{"compound": "half-Heusler HfCoAs", "method": "DFT (r2SCAN)", "vibrational free energy F_vib at T = 50 K [meV per atom]": 35, "vibrational free energy F_vib at T = 100 K [meV per atom]": 33, "vibrational free energy F_vib at T = 200 K [meV per atom]": 17, "vibrational free energy F_vib at T = 298 K [meV per atom]": -9, "vibrational free energy F_vib at T = 600 K [meV per atom]": -131, "vibrational free energy F_vib at T = 1000 K [meV per atom]": -351}
{"compound": "Ni3S2(10-11)/SrBi2Ta2O9(100) interface", "method": "r2SCAN+rVV10", "shortest distance across the interface [angstrom]": 1.97, "interfacial dipole shift [eV]": 2.31}
{"compound": "manganese nitride Mn4N3", "space_group": "I4/mmm, No. 139", "system": "(100) facet", "method": "DFT (r2SCAN)", "work function φ [eV]": 3.5}
{"compound": "Sr-Rh compound Sr2Rh", "space_group": "Fm-3m, No. 225", "method": "DFT (r2SCAN)", "mean atomic volume [Å³/atom]": 32}
{"compound": "RhSn4", "space_group": "Ccce", "system": "(010) surface, 11.5 Å film", "method": "DFT-PBEsol", "work function φ [eV]": 4.2}
{"compound": "Sr3BiP", "space_group": "Pnma", "method": "r2SCAN+rVV10", "ΔH_f [eV atom⁻¹]": -1.2}
{"compound": "calcium indium aluminum fluoride CaInAlF6", "space_group": "P312, No. 149", "system": "electron transport", "method": "HSE06+SOC", "maximum power factor divided by relaxation time at room temperature [×10¹⁰ W/(m K² s)]": 12, "maximum power factor divided by relaxation time at 600 K [×10¹⁰ W/(m K² s)]": 27, "maximum power factor divided by relaxation time at 900 K [×10¹⁰ W/(m K² s)]": 39}
{"compound": "Ga1.917Co0.083O3", "space_group": "C2/m, No. 12", "system": "statistically disordered mixed crystal", "method": "DFT (r2SCAN)", "mean atomic volume [Å³/atom]": 10}
{"compound": "strontium cobalt antimonide SrCo2Sb2", "space_group": "I4/mmm, No. 139", "system": "(101) facet, thickness t = 12.0 Å", "method": "DFT (r2SCAN)", "work function φ [eV]": 4.7}
{"compound": "calcium iron oxide CaFe5O7", "space_group": "Cmcm, No. 63", "method": "DFT (r2SCAN)", "Néel temperature T_N [K]": 350, "mean-field transition temperature T_MF [K]": 570, "θ_CW [K]": -218, "magnon bandwidth [meV]": 106, "highest magnon speed [km/s]": 21, "slowest magnon speed [km/s]": 15, "observed": "CaFe5O7 (phase not stated): Néel temperature = 373 K"}
{"compound": "B2 PdCu", "system": "at 12 GPa", "method": "hybrid DFT (HSE06)", "remark": "without LO-TO splitting", "highest-frequency Γ mode without LO–TO splitting [1/cm]": 238}
{"compound": "Nowotny–Juza lithium zinc nitride", "system": "electron transport", "method": "r2SCAN+SOC", "maximum power factor divided by relaxation time at room temperature [×10¹⁰ W/(m K² s)]": 1.5, "maximum power factor divided by relaxation time at 600 K [×10¹⁰ W/(m K² s)]": 4.1, "maximum power factor divided by relaxation time at 900 K [×10¹⁰ W/(m K² s)]": 7.4}
{"compound": "potassium radium phosphide KRaP", "space_group": "Pnma, No. 62", "method": "r2SCAN+rVV10", "average QTAIM charge of K [e]": 0.72, "average QTAIM charge of Ra [e]": 1.27, "average QTAIM charge of P [e]": -2.00}
{"compound": "RbMgBO3", "space_group": "P2_13, No. 198", "system": "temperature: 600 K", "method": "DFT (r2SCAN)", "lattice thermal conductivity κ_L [W/(m·K)]": 1.2, "lattice thermal conductivity without isotope scattering [W/(m·K)]": 1.2, "lattice thermal conductivity including grain-boundary scattering (100 nm grains) [W/(m·K)]": 1.1, "phonon thermal diffusivity D_ph [mm²/s]": 0.47, "isochoric volumetric heat capacity [MJ/(m³ K)]": 2.60, "heat-capacity-weighted anharmonic linewidth-to-frequency ratio in percent": 7.0}
{"compound": "Sn5PoTe4", "space_group": "R3m, No. 160", "method": "r2SCAN+rVV10", "magnetic moment per atom [Bohr magnetons per atom]": 0.0}
{"compound": "Cr-Rh compound CrRh", "space_group": "Pmma, No. 51", "method": "hybrid DFT (HSE06)", "lowest zone-center optical phonon frequency (negative if imaginary) [1/cm]": -230.7}
{"compound": "Rb2LiTaSe4", "space_group": "Fddd", "method": "r2SCAN+rVV10", "mean Bader atomic volume of rubidium [Å3]": 30.6, "mean Bader atomic volume of lithium [Å3]": 3.5, "mean Bader atomic volume of tantalum [Å3]": 16.2, "mean Bader atomic volume of selenium [Å3]": 42.9}
{"compound": "BaS3O9", "space_group": "P2_1, No. 4", "method": "DFT (r2SCAN)", "single-crystal elastic constant C44 [GPa]": 10.0, "single-crystal elastic constant C55 [GPa]": 16.5, "single-crystal elastic constant C66 [GPa]": 12.2, "single-crystal elastic constant C15 [GPa]": -3.7, "single-crystal elastic constant C25 [GPa]": 3.2, "single-crystal elastic constant C35 [GPa]": 5.7}
{"compound": "strontium indium arsenide SrInAs", "space_group": "P3m1, No. 156", "method": "hybrid DFT (HSE06)", "calculated band-gap energy [eV]": 0.6}
{"compound": "calcium magnesium oxide CaMg5O6", "space_group": "C2/m, No. 12", "method": "DFT (r2SCAN)", "magnetic moment per atom [Bohr magnetons per atom]": 0.0}
{"compound": "Li4Mn3Sn(PO4)4", "space_group": "Pm, No. 6", "method": "r2SCAN+U", "mean atomic volume [Å³/atom]": 11}
{"compound": "Zr6NO2", "space_group": "Pnnm", "system": "(001) surface, 9.7 Å film", "method": "DFT (r2SCAN)", "DOS within ~0.2 eV of E_F [states/eV per atom]": 0.663}
{"compound": "O3-NaVS2", "space_group": "R-3m, No. 166", "method": "r2SCAN+U and HSE06", "electronic contribution to the dielectric constant": 6.22, "ionic dielectric constant ε_ion": 6.02, "refractive index": 2.49, "optical anisotropy Δn": 0.598, "below-gap reflectance": 0.183, "electronic contribution to the polarizability [Å³ per formula unit]": 11.1}
{"compound": "C6H5HgN5S2", "space_group": "C2/c, No. 15", "method": "r2SCAN+rVV10", "average QTAIM charge of Hg [e]": 0.82, "average QTAIM charge of C [e]": 0.66, "average QTAIM charge of N [e]": -1.32, "average QTAIM charge of H [e]": 0.25, "average QTAIM charge of S [e]": 0.28}